pilsenite (Bi4Te3); DFT-PBEsol; bulk modulus: 42 GPa
ZrTiCr2Ge2 (zirconium titanium chromium germanide) in Pmn2_1; DFT (r2SCAN); net magnetic moment: 0.0 μB/atom
Ti3GaN (titanium gallium nitride) in Cmcm; DFT (r2SCAN); plasma energy in r2SCAN: 3.73 eV; resistivity at 300 K of a square wire 8 nm wide in r2SCAN: 20.6 μΩ cm; phonon-limited resistivity at 77 K by Ziman's formula in r2SCAN: 2.73 μΩ cm; Drude lifetime of the electrons at 300 K in r2SCAN: 11.7 fs; rise of the phonon-limited resistivity with temperature at 300 K: 0.410 % per K; ratio of the highest to the lowest resistivity by direction in r2SCAN: 6.72
12R-Cs2NaAlF6; DFT (r2SCAN); electronic permittivity: 2.17; ionic permittivity: 3.93; refractive index: 1.47; birefringence: 0.008; reflectance below the gap: 0.036; electronic polarisability: 10.9 Å³ per formula unit
MgMnTe2 (magnesium manganese telluride) in P-4m2; r2SCAN+rVV10; energy above hull: 19 meV/atom; cohesive energy: 3.35 eV/atom; density: 4.32 g/cm³; formation energy with spin-orbit coupling: -0.770 eV/atom
Li4WO5 (lithium tungsten oxide) in P-1, Mg substituting for Li (Mg_Li), crystallographic site 1a located at 0, 0, 0; r2SCAN with HSE06 band edges (remark: further charges may be stable); emission width at 300 K (hole capture at charge 0): 0.74 eV
Al3Si (aluminum silicide) in P2/c; DFT (r2SCAN); net magnetic moment: 0.0 μB/atom
CaPdAlSi2 in I-4m2; DFT (r2SCAN); lattice constant a: 4.082 Å; lattice constant c: 10.53 Å; density: 4.347 g/cm³; mean distance to the nearest neighbour: 2.566 Å
SrCaGa4O8 (strontium calcium gallium oxide) in Imm2, conduction-band electrons; r2SCAN+SOC; Seebeck coefficient at 600 K (doping 1e+18 per cm³): -455 μV/K; Seebeck coefficient at 600 K (doping 1e+19 per cm³): -261 μV/K; Seebeck coefficient at 600 K (doping 1e+20 per cm³): -98 μV/K
Hf-Mo-Ga compound HfMoGa in Imma; DFT (r2SCAN); field gradient Vzz (Hf): -7.88 ×10²¹ V/m²; field gradient's asymmetry (Hf): 0.00; quadrupole coupling size (Hf): 642 MHz; highest NQR line (Hf): 138 MHz; field gradient Vzz (Mo): 3.54 ×10²¹ V/m²; field gradient's asymmetry (Mo): 0.44
Ti-Mn-Rh compound Ti2MnRh3 in Cmmm; DFT (r2SCAN); elastic constant (C44): 84.0 GPa; elastic constant (C55): 88.8 GPa; elastic constant (C66): 95.8 GPa
mercuric bromide in P-3m1, conduction-band electrons; HSE06+SOC; highest power factor over relaxation time (with a coefficient of at least 100 microvolt per K, 900 K): 11 ×10¹⁰ W/(m K² s)
Y6ZnGe2S14 in P3; DFT (r2SCAN); mean electron effective mass: 0.79 m_e
CsBSe3 in P2_1/c; r2SCAN+rVV10 shifted to the HSE06 gap; refractive index at long wavelengths: 2.22; electronic permittivity: 4.91; refractive index at 589 nm: 2.34; birefringence at long wavelengths: 0.353; birefringence at 589 nm: 0.474; Abbe number: 10
Ti3VO8 (titanium vanadium oxide) in C222, ε_biax = -2.25% in the (100) plane, all other strains zero; DFT (r2SCAN); mean distance to the nearest neighbour: 1.898 Å; longest distance from O to its first shell of neighbours: 1.969 Å
YNbO4 in I41/amd, +1.5% shear strain between [100] and [001]; DFT (r2SCAN); lowest optical phonon at the zone centre (negative if imaginary): 87.15 cm⁻¹; mean electronic relative permittivity: 3.771; long-wavelength refractive index (mean over directions): 1.942
C24H23NO5S in P1; r2SCAN+rVV10; electron density of states mass: 7.4 m_e; effective density of conduction states at 300 K: 5.1e+20 per cm³; distance to the next conduction band: 1.27 eV; hole mass: 19 m_e; hole density of states mass: 12 m_e; effective density of valence states at 300 K: 1.1e+21 per cm³
Ag2InGaSe4 (silver indium gallium selenide) in I-4; r2SCAN+rVV10; gap slope with pressure: 34.2 meV/GPa; calculated gap slope with log volume: -1.96 eV; calculated least direct gap slope with log volume: -1.96 eV; hydrostatic bulk modulus: 57.3 GPa
Y2InSe (yttrium indium selenide) in Cmcm; r2SCAN+rVV10; states at the Fermi level: 0.44 per eV per atom
InAs3 in R-3m; DFT (r2SCAN); mean Bader charge (In): 0.81 e; mean Bader charge (As): -0.27 e
LiCa3OsO6 (lithium calcium osmium oxide) in R-3c; r2SCAN and HSE06; static dielectric constant: 15
La2IrPtC in P4/mmm; DFT (r2SCAN) (remark: metallic, and in good metals electrons carry most of the heat); bulk over shear modulus: 2.95; longitudinal sound speed: 4.03 km/s; transverse sound speed: 1.95 km/s; mean sound speed: 2.19 km/s; Debye temperature: 234 K; minimum lattice thermal conductivity: 0.57 W/(m K)
Na2BaSiO4 in I-42m; hybrid DFT (HSE06); calculated least direct gap: 5.86 eV; calculated band gap with spin-orbit coupling: 5.75 eV
BaLa5Se8 (barium lanthanum selenide) in I-4; hybrid DFT (HSE06); volume: 27 Å³/atom